compound  space group  case  method  result
Al2SnSi2  Pmma  no spin  r2SCAN  theoretical density 3.68 g/cm^3; crystal binding energy relative to isolated atoms 3.89 eV atom⁻¹; density of states at the Fermi level 0.227 per eV per atom
monoclinic Li3Ag8  No. 12  -  r2SCAN  theoretical density 8.069 g/cm^3; mean NN distance 2.834 Å; a-axis length 9.083 Å; lattice constant b 4.054 Å; c-axis length 10.20 Å; lattice parameter β (conventional cell) 104.4 degrees
tetragonal LaNiSb2  No. 129  -  r2SCAN  theoretical density 7.43 g/cm^3
ZrGaAl2  P4/mmm  -  r2SCAN  theoretical density 5.26 g/cm^3; decomposition energy (negative if stable) 52 meV per atom; crystal binding energy relative to isolated atoms 4.42 eV atom⁻¹; density of states at the Fermi level 0.42 per eV per atom